DFT (r2SCAN) predicts that D03 Fe3Ge has an ε_misfit on Si(111) (best match with symmetry retained) of 5.4 %, a minimal coincident interface area (MCIA) with Si(111) at 2% tolerance of 167 Å², an ε_misfit for the best simple lattice match to Si(111) without symmetry breaking of 5.4 % and an ε_misfit on Si(111) (best simple lattice match) of 5.4 %.